First-principles data

Ag3RuF7 (space group Cm) | r²SCAN | E_hull 74 meV atom⁻¹ | E_coh per atom 3.42 eV atom⁻¹ | mass density 6.11 g/cm3
BaLaAgSeS2 (space group Cmcm) | r²SCAN+rVV10 | E_hull 22 meV atom⁻¹ | E_coh per atom 4.98 eV atom⁻¹ | mass density 5.36 g/cm3
Li3Y3ZrO8 (space group C222) | r²SCAN | E_hull 53 meV atom⁻¹ | E_coh per atom 6.31 eV atom⁻¹ | mass density 4.25 g/cm3
WP4O12 (space group C2/c) | r²SCAN+U | E_hull 34 meV atom⁻¹ | mass density 3.79 g/cm3